Compound	Space group	Theory	Result
FeTi2P	P21/m, #11	r²SCAN	unit cell volume (Z = 2) 113.1 Å³; volume per atom 14.14 Å³
NbHfC2	P4/mmm, #123	MACE-MPA-0 (machine-learned potential)	unit cell volume (Z = 1) 47.91 Å³
ZnBe3STe2Se	Cm, #8	PBE	unit cell volume 330.8 Å³; number of atoms in the cell 16; volume per atom 20.68 Å³
Au5Ni	Cmmm, #65	HISS	unit cell volume (12 atoms) 196.2 Å³